When tetragonal NiCoTi6 (I4/mmm, no. 139) is calculated with DFT-r2SCAN, the unit cell volume (16 atoms) is 243.0 Å³ and the volume per atom is 15.19 Å³.
When tetragonal TiPrKO4 (P4/nmm, no. 129) is calculated with DFT-r2SCAN, the unit cell volume (14 atoms) is 196.0 Å³ and the volume per atom is 14.00 Å³.
When tetragonal AgTi2H2 (I4/mmm, no. 139) is calculated with DFT-PBE, the unit cell volume (10 atoms) is 108.1 Å³.
We ran MACE-MPA-0 (machine-learned potential) on orthorhombic CuCoLa2Si4 (Amm2, no. 38) and found that its unit cell volume (Z = 2) is 293.7 Å³.
When monoclinic TiSi4C5 (Cm, no. 8) is calculated with MACE-MPA-0+D3(BJ) (machine-learned potential), the unit cell volume is 216.7 Å³ and the number of atoms in the cell is 20.
When hexagonal Al3PdCa3Ge2 (P-62m, no. 189) is calculated with MACE-MPA-0 (machine-learned potential), the unit cell volume is 187.1 Å³ and the number of formula units Z is 1.
We ran TM on cubic TlLiC (F-43m, no. 216) and found that its unit cell volume (Z = 4) is 168.4 Å³.
We ran DFT-r2SCAN on orthorhombic InAu2PtSr (Imm2, no. 44) and found that its unit cell volume is 227.6 Å³, its number of atoms in the cell is 10 and its volume per atom is 22.76 Å³.
We ran r2SCAN+rVV10 on orthorhombic Zn2MnAs2 (Pmmn, no. 59) and found that its unit cell volume (10 atoms) is 198.2 Å³ and its volume per atom is 19.82 Å³.
When cubic HgCr6Ge (Pm-3, no. 200) is calculated with PET-OMat-S (machine-learned potential), the unit cell volume is 103.6 Å³ and the number of formula units Z is 1.
When rhombohedral Bi4Se3 (R-3m, no. 166) is calculated with DFT-PBEsol, the unit cell volume (hexagonal axes) is 622.0 Å³ and the number of formula units Z is 3.
We ran DFT-HSE06 on triclinic LiCu7Mo3O20Cl (P1, no. 1) and found that its unit cell volume (32 atoms) is 433.0 Å³ and its volume per atom is 13.53 Å³.